[r2SCAN meta-GGA] SrGeS2 [#26]: conduction-band effective mass = 0.41 m_e
[DFT-LDA] YGaAl3N5 [Imm2]: conduction-band effective mass = 0.50 m_e
[GGA-PBEsol] Na3LaS3 [#148]: conduction-band effective mass = 0.43 m_e
[r2SCAN+rVV10] MnCs2Se2 [#72]: conduction-band effective mass = 0.41 m_e
[TASK] WGeO4 [#52]: conduction-band effective mass = 1.88 m_e
[r2SCAN+U] chromium monoxide [#66]: conduction-band effective mass = 1.20 m_e
[r2SCAN meta-GGA] thallium(I) nitrite [#152]: conduction-band effective mass = 1.05 m_e
[r2SCAN meta-GGA] barium magnesium carbonate [#148]: conduction-band effective mass = 0.97 m_e